First-principles data

HSE06 with spin–orbit coupling gives electrons in Cu2Al2TeSe3 in C2 a Seebeck coefficient at 300 K (doping 1e+18 per cm³) of -273 μV/K, a Seebeck coefficient at 300 K (doping 1e+19 per cm³) of -107 μV/K and a Seebeck coefficient at 300 K (doping 1e+20 per cm³) of -29 μV/K.